{"formula": "CoTh₂Si₃", "sg": "Fmmm", "xc": "r²SCAN", "K_0 [GPa]": 130}
{"formula": "Mg₂SCl₂", "sg": "P3̄m1", "xc": "HSE06", "calculated energy band gap of an isolated layer [eV]": 5.22}
{"formula": "VCaLiO₄", "sg": "Cmcm", "xc": "r²SCAN", "phonon cut-off frequency ν_max [cm⁻¹]": 942, "ω_LO,max at Γ [cm⁻¹]": 942, "average phonon frequency [cm⁻¹]": 384, "Debye temperature Θ_D based on the mean phonon frequency ⟨ω⟩ [K]": 736, "max. phononic bandgap width [cm⁻¹]": 271, "ZPVE [meV/atom]": 71.4}
{"formula": "ZnF₃", "sg": "Pm3̄m", "xc": "r²SCAN", "wavelength at the reflectance minimum [nm]": 430, "dip reflectivity R_dip [%]": 77}
{"formula": "Sc₆SbS₄", "sg": "Cmcm", "xc": "r²SCAN", "ε_2^inter(3 eV)": 3.7, "ε_2^inter(5 eV)": 6.0}
{"formula": "ZrTiRh4Zn2", "sg": "P4/mmm", "xc": "r²SCAN", "bare intraband plasma frequency ħω_p [eV]": 2.70, "smallest eigenvalue of the unscreened plasma frequency tensor [eV]": 2.54, "position of the lowest plasmon resonance [eV]": 14.56, "−ε′/ε″ (633 nm)": 0.04, "percentage of solar radiation absorbed by an opaque slab [%]": 44, "visible light transmittance of a 10 nm film [%]": 34}
{"formula": "Al₄BaO₇", "sg": "Pnma", "xc": "r²SCAN", "barium phonon band centre [cm⁻¹]": 67, "aluminum phonon band centre [cm⁻¹]": 488, "oxygen phonon band centre [cm⁻¹]": 485}
{"formula": "WKSbO₆(100) surface", "sg": "Ima2", "xc": "r2SCAN+rVV10", "remark": "a learned potential puts a cut that couldn't be used 0.13 J/m² lower", "depth of the conduction band minimum below the vacuum level in semilocal DFT [eV]": 3.80, "surface semilocal IP [eV]": 7.24}
{"formula": "LaPt2GaAl", "sg": "P4/nmm", "xc": "r²SCAN", "average Bader volume per La atom [Å3]": 21.1, "average Bader volume per Pt atom [Å3]": 27.6, "average Bader volume per Ga atom [Å3]": 14.7, "average Bader volume per Al atom [Å3]": 6.7}
{"formula": "CuPd₃Mg₄", "sg": "R3̄m", "xc": "r2SCAN, with independent particles", "extinction coefficient k of the film at 193 nm": 1.25, "optical constant n of the film at a wavelength of 193 nm": 0.92}
{"formula": "NbCu₂LaBa₂O₈", "sg": "I4/mcm", "xc": "r²SCAN", "enthalpy of formation [eV/atom]": -2.6}
{"formula": "NbSiC2", "sg": "Pmc21", "xc": "HSE06", "remark": "doubtful: it includes the strain energy of another functional's geometry", "enthalpy of formation [eV/atom]": 0.1}